Within MACE-MPA-0 (machine-learned potential), V6GaRh [Pm-3] is found to have a longitudinal speed of sound in a polycrystal of 5.817 km/s, a transverse speed of sound in a polycrystal of 2.997 km/s and an elastic Debye temperature of 419.1 K.

ordered CaRu2GeAs0.5P0.5 [Amm2] was studied in GGA-PBEsol, where its longitudinal speed of sound in a polycrystal equals 5.459 km/s, its transverse speed of sound in a polycrystal equals 3.070 km/s and its elastic Debye temperature equals 394.5 K.